compound  space group  method  result
WAu$_{4}$  R$\bar{3}$m  PET-OMat-S (machine-learned potential)  unit cell volume (hexagonal axes, 15 atoms) 261.4 Å³
RbTaB$_{2}$O$_{6}$  Cmcm  r2SCAN meta-GGA  unit cell volume 582.4 Å³; number of formula units Z 4
Nb$_{2}$BCl$_{2}$  P$\bar{3}$m1  r2SCAN+rVV10  unit-cell volume (5 atoms) 85.90 Å³
HgCdSe$_{2}$  R3m  HSE12s  cell volume V (hexagonal axes) 698.8 Å³; number of formula units Z 6
MgCoGa  Imma  GGA-PBEsol  volume of the conventional unit cell (12 atoms) 171.0 Å³
TaIr  Pmma  r2SCAN meta-GGA  conventional cell volume (12 atoms) 190.2 Å³; volume per atom 15.85 Å³
HfRu$_{2}$Ge  Fm$\bar{3}$m  TM  unit cell volume (16 atoms) 238.1 Å³
Ba$_{2}$HfTiS$_{6}$  P4mm  SevenNet-l3i5 (machine-learned potential)  unit-cell volume 240.2 Å³; number of formula units Z 1
SbAs3O2S4  Cm  HSE06+D3(BJ)  cell volume (20 atoms) 373.4 Å³; volume per atom 18.67 Å³
RbBiO$_{2}$  C2/c  GGA-PBE  unit-cell volume (16 atoms) 366.6 Å³
La$_{2}$RuSe  P4/mmm  MACE-MPA-0 (machine-learned potential)  unit cell volume 108.7 Å³; number of atoms in the cell 4
Ta2AlC MAX phase  P63/mmc  HSE06 hybrid DFT  cell volume 114.0 Å³; number of formula units Z 2